Simulation summary

Li5CrCl8 [Cmmm] by r2SCAN+U → rms displacement of Cl along the a axis at 298 K 0.125 angstrom, rms displacement of Cl along the b axis at 298 K 0.122 angstrom, rms thermal displacement of Cl atoms parallel to c at 298 K 0.122 angstrom
K2MnPo2 [No. 72] by r2SCAN+rVV10 shifted to the HSE06 gap → long-wavelength refractive index 2.31, high-frequency dielectric constant ε_∞ 5.36, refractive index at a wavelength of 589 nm 2.58, Δn (long-wavelength limit) 0.113, 589 nm birefringence 0.163, direct absorption edge (α = 1 μm⁻¹) 2.48 eV
Ag5InO4 [No. 10] by SevenNet-l3i5 (machine-learned potential) (remark: doubtful: it relaxed to a cell whose proportions differ from the given one's by over 8%) → formation energy per atom -0.40 eV/atom
orthorhombic barium titanium oxide, [100]–[001] shear strain: +3.38% by r2SCAN → elastic strain energy 4.386 meV atom⁻¹, shearing stress 3.516 GPa
bismuth(III) telluride [No. 62] by r2SCAN+rVV10 → calculated minimum vertical gap between the valence and conduction bands 0.78 eV, calculated band gap including spin-orbit coupling 0.25 eV; vs measured: Bi2Te3 (R-3m): smallest direct gap 0.18 eV; Bi2Te3 (tellurobismuthite, R-3m): band gap 0.15 eV
RbNaCdSe2 [I-4m2] by TPSS → calculated min. direct gap 1.308 eV
GeSe4Sn3 [No. 6], F dopant on a Se site (F_Se), site 1a: 0.9 0 0.76 by HSE06 → (+/0) level relative to the valence band maximum 0.95 eV, (+/0) level's depth below the conduction band minimum 0.00 eV
Zr2Se [Pnnm], neutral Se vacancy, site 4g at 0.18 0.85 0, Se-rich by r2SCAN → formation enthalpy 4.51 eV